We ran HSE06 hybrid DFT on the (110) surface of Ge3O4 (P42/mbc) (ending in Ge over O, from the bulk band edges) and found that its surface ionisation energy is 5.19 eV. We ran r2SCAN meta-GGA on the (010) face of Be<sub>7</sub>SiN<sub>6</sub> (#25) and found that its surface ionisation energy is 5.57 eV. When the (110) surface of Be2Ge2As3P (C2) (ending in half a plane of As over Be, from the bulk band edges) is calculated with HSE06 hybrid DFT, the surface ionisation energy is 5.01 eV. When a 2D form of MgCaSbI is calculated with rVV10, the ionisation energy is 5.24 eV.